{"formula": "FeSbOF₆", "sg": "No. 46", "xc": "r²SCAN+U", "theoretical density [g/cm³]": 3.60, "energy relative to competing phases [meV per atom]": 45}
{"formula": "monoclinic YK₃F₆", "xc": "PBE", "volume [Å³/atom]": 19.5}
{"formula": "Lu₂CI", "sg": "No. 141", "xc": "r2SCAN", "theoretical density [g/cm³]": 9.38, "energy relative to competing phases [meV per atom]": 548, "atomization energy per atom [eV atom⁻¹]": 4.73, "electronic DOS g(E_F) [per eV per atom]": 0.39}
{"formula": "VTi₂CN₂", "sg": "No. 156", "case": "neutral Ti monovacancy (next to 6 N), 24 atoms per supercell, pure elements as reference", "xc": "r2SCAN", "defect formation enthalpy ΔH_f [eV]": 3.61}
{"formula": "InCd₂Ca", "sg": "No. 123", "case": "wavelength: 633, thickness: 10", "xc": "PBEsol", "minimum plasma energy over polarizations [eV]": 6.94, "reflectance at 633 nm [%]": 82, "plasmonic figure of merit −ε′/ε″ at 633 nm": 1.84, "perceptual lightness L*": 92, "color coordinate a*": 0.00, "b* value": 3}
{"formula": "CaSiF₆", "sg": "No. 225", "xc": "PET-MAD-S 1.6 (machine-learned potential)", "speed of sound (longitudinal, polycrystalline) [km s⁻¹]": 6.579, "transverse wave speed c_T in a polycrystalline solid [km s⁻¹]": 3.375, "Debye temperature from elastic wave velocities [K]": 453.7}
{"formula": "ZnCdTe₂", "sg": "No. 156", "xc": "PBE", "volume [Å³/atom]": 32.8}
{"formula": "MoWGe₂Si₂", "sg": "No. 123", "xc": "MACE-MPA-0 (machine-learned potential)", "VRH shear modulus G [GPa]": 153.3, "Young's modulus (Voigt–Reuss–Hill average) [GPa]": 367.1, "elastic tensor component C11 [GPa]": 409.0, "elastic tensor component C12 [GPa]": 122.7, "elastic tensor component C13 [GPa]": 89.69, "elastic tensor component C33 [GPa]": 396.9}
{"formula": "YSc2Se3Cl3", "sg": "P2/c", "xc": "r2SCAN", "electronic contribution to the dielectric constant from r2SCAN": 5.21}
{"formula": "Ge₂Si₃C₅", "sg": "No. 156", "xc": "PBE", "cell length a [Å]": 3.165, "lattice constant c [Å]": 12.96}
{"formula": "Mo₂MnO₇", "sg": "No. 148", "xc": "PBE+U", "formation energy per atom [eV atom⁻¹]": -2.05}
{"formula": "Sn₂P₂S₆", "sg": "No. 7", "measured": "static permittivity = 300 (ferroelectric, single crystal, along x-axis, 298 K, eps11, at 1 kHz, brown crystal)", "xc": "r2SCAN", "static relative permittivity": 23.8}